Within r²SCAN, orthorhombic Co₆Ge₂Si (Amm2) (remark: metallic, and in good metals electrons carry most of the heat) is found to have a Wiedemann–Franz estimate of the electron thermal conductivity in PBEsol at 300 K of 6.1 W/m·K, a K/G of 2.35, a speed of longitudinal sound waves of 5.98 km/s, a vt of 3.12 km/s, a Debye sound velocity vD of 3.49 km/s, a ΘD of 462 K and a minimum lattice thermal conductivity of 1.3 W/m·K.
Within r²SCAN, TbPdTl (P-62m) (remark: metallic, and in good metals electrons carry most of the heat) is found to have an electron thermal conductivity ke at 300 K (WF law) of 14 W/m·K, a K/G of 3.11, a speed of longitudinal sound waves of 3.36 km/s, a vt of 1.60 km/s, a Debye sound velocity vD of 1.79 km/s, a ΘD of 190 K and a minimum lattice thermal conductivity of 0.46 W/m·K.
Within r²SCAN, rhombohedral Ta₄Mo₃ (R3̄m) (remark: metallic, and in good metals electrons carry most of the heat) is found to have an electron thermal conductivity ke at 300 K (WF law) of 68 W/m·K, a K/G of 3.30, a speed of longitudinal sound waves of 4.79 km/s, a vt of 2.23 km/s, a Debye sound velocity vD of 2.51 km/s, a ΘD of 291 K and a minimum lattice thermal conductivity of 0.78 W/m·K.
orthorhombic MgCuZn (Imma) was studied in r²SCAN (remark: metallic, and in good metals electrons carry most of the heat), where its electron thermal conductivity ke at 300 K (WF law) equals 140 W/m·K, its K/G equals 1.54, its speed of longitudinal sound waves equals 5.49 km/s, its vt equals 3.24 km/s, its Debye sound velocity vD equals 3.59 km/s, its ΘD equals 435 K and its minimum lattice thermal conductivity equals 1.1 W/m·K.